Calculated properties

Cs2NaTlAs2 in Ibam; GGA-PBE; net moment 0.00 μB/formula unit
MgZnS2 in I-42d; r²SCAN; net moment 0.00 μB/formula unit